Computed values

- RbTi2Cl8 (space group No. 2): r2SCAN+U+rVV10 partial DOS of Ti 3d states at EF per eV and Ti atom 3.85, partial DOS of Cl 3p states at EF per eV and Cl atom 0.29